Calculated properties

When PbRhH2F8 in C2/m is calculated with r²SCAN+rVV10, the energy above hull is 67 meV/atom, the cohesive energy is 3.62 eV/atom, the density is 5.09 g/cm³ and the formation energy with spin-orbit coupling is -1.864 eV/atom.